Calculated properties

With r²SCAN+rVV10, we obtain for tetragonal BeNa₃H₅ (I4/mcm) a shear elastic modulus of 20 GPa and an E-modulus of 50 GPa.